Computed values

crystal  symmetry  functional  result
CuPdRhZr  F4̄3m  DFT (r2SCAN)  energy above hull 94 meV/atom; cohesive energy 5.35 eV/atom; states at Fermi level 0.44 per eV per atom; unenhanced Sommerfeld coefficient 4.12 mJ/(mol K²); density 9.85 g/cm³
Zr₂Hf₃MgN₆  C2/m  DFT (r2SCAN)  energy above hull 28 meV/atom; cohesive energy 6.92 eV/atom; states at Fermi level 0.18 per eV per atom; unenhanced Sommerfeld coefficient 5.2 mJ/(mol K²); density 9.85 g/cm³; formation energy with spin-orbit coupling -1.843 eV/atom